| crystal | symmetry | case | functional | result |
|---|---|---|---|---|
| rhombohedral SrCaNF | R3m, rhombohedral | Sr_{Ca} center | DD-RSH-CAM | transition level ε(−2/0) measured from the VBM 3.32 eV; transition level ε(−2/0) measured down from the CBM 0.39 eV |
| orthorhombic barium magnesium fluoride (BaMgF4) | Cmc21, orthorhombic | H_{i} center | hybrid DFT (HSE06) | transition level ε(−1/+1) measured from the VBM 6.51 eV; transition level ε(−1/+1) measured down from the CBM 2.81 eV |